formula	space group	theory	result
purple plague (AuAl₂)	Fm3̄m, No. 225	r2SCAN+D4	unit cell volume 214.6 Å³; number of atoms in the cell 12
NiHf	P4/nmm, No. 129	MACE-MPA-0 (machine-learned potential)	cell volume 65.32 Å³; number of atoms in the cell 4
AgIn2AsTe2	I-4m2	r2SCAN meta-GGA	volume of the unit cell 385.0 Å³; number of formula units Z 2
berlinite (AlPO4)	P3121	SevenNet-l3i5 (machine-learned potential)	volume of the unit cell (Z = 3) 248.1 Å³; volume per atom 13.78 Å³
VGd	P2₁/c, No. 14	r2SCAN meta-GGA	cell volume V 1539 Å³; number of atoms in the cell 64
InGaN₂	P3m1, No. 156	SevenNet-l3i5 (machine-learned potential)	volume of the unit cell 55.52 Å³; number of formula units Z 1
ScLiGe₂O₆	Pmn2₁, No. 31	r2SCAN meta-GGA	unit cell volume (Z = 2) 185.4 Å³; volume per atom 9.270 Å³
Rh3AgCu2Al2	Pmmm	r2SCAN meta-GGA	unit cell volume 107.0 Å³; number of formula units Z 1; volume per atom 13.37 Å³
TiZnSb₂	R3m, No. 160	PBE+D3(BJ)	volume of the unit cell (hexagonal axes) 287.1 Å³; number of atoms in the cell 12
tetragonal zircon bismuth vanadate	-	SevenNet-0 (machine-learned potential)	cell volume 357.5 Å³; number of atoms in the cell 24; volume per atom 14.89 Å³
SnPt2S2Se4	P3m1	rev-vdW-DF2	unit-cell volume (9 atoms) 194.5 Å³
Na₄K₄O₂I₃Cl	Amm2, No. 38	MACE-MPA-0 (machine-learned potential)	cell volume 861.3 Å³; number of formula units Z 2
NaRbTeBr₄Cl₂	C2, No. 5	HSE06 hybrid DFT	cell volume (Z = 2) 684.8 Å³
diiridium phosphide	Fm3̄m, No. 225	r2SCAN meta-GGA	cell volume V (12 atoms) 170.8 Å³
CdPb₂SnTe₄	P2/m, No. 10	r2SCAN meta-GGA	volume of the conventional unit cell (Z = 1) 259.6 Å³
HfSc₂MgO₆	R3̄, No. 148	r2SCAN+D3(BJ)-ATM	unit cell volume (hexagonal axes, 30 atoms) 358.8 Å³
strontium orthogermanate	P2₁/c, No. 14	HSE06 hybrid DFT	unit cell volume (28 atoms) 419.4 Å³; volume per atom 14.98 Å³
GaAlCl4	Pnna	r2SCAN+rVV10	volume of the unit cell (24 atoms) 627.8 Å³; volume per atom 26.16 Å³
BiTaTi	P4/nmm, No. 129	r2SCAN+rVV10	unit cell volume 131.8 Å³; number of formula units Z 2
Hf₆N₂O	P3̄1m, No. 162	r2SCAN+rVV10	volume of the unit cell (Z = 1) 137.0 Å³
zinc hexafluorostannate	R3̄, No. 148	DFT (PBEsol)	volume of the unit cell (hexagonal axes, 24 atoms) 329.1 Å³
ZnRb₂GeS₄	I4̄2m, No. 121	rSCAN	volume of the conventional unit cell 403.0 Å³; number of formula units Z 2; volume per atom 25.19 Å³
wurtzite-kesterite silver zinc tin sulfide	-	HISS	cell volume (16 atoms) 368.8 Å³
Cd2SeTe	P-4m2	DFT (PBEsol)	cell volume 124.6 Å³; number of formula units Z 1
UNaO₄	R3̄m, No. 166	HSE12s	volume of the unit cell (hexagonal axes, Z = 3) 237.5 Å³
PbZnAs₂	R3m, No. 160	r2SCAN meta-GGA	cell volume (hexagonal axes) 318.9 Å³; number of formula units Z 3
Ni₂MgB₂	I4/mmm, No. 139	DFT-LDA	unit cell volume 94.69 Å³; number of formula units Z 2; volume per atom 9.469 Å³
CuBaSe₂	P2₁/c, No. 14	r2SCAN+rVV10	cell volume V (16 atoms) 397.0 Å³
Cu₅SrGe₂	Immm, No. 71	r2SCAN meta-GGA	unit cell volume 258.1 Å³; number of formula units Z 2; volume per atom 16.13 Å³
SnMnMgSe₄	Imma, No. 74	r2SCAN meta-GGA	cell volume V (28 atoms) 689.9 Å³
rock-salt scandium nitride	-	DFT-LDA	unit cell volume (Z = 4) 86.80 Å³
V₂Sr₂BaO₈	R3̄m, No. 166	r2SCAN meta-GGA	unit cell volume (hexagonal axes) 566.7 Å³; number of atoms in the cell 39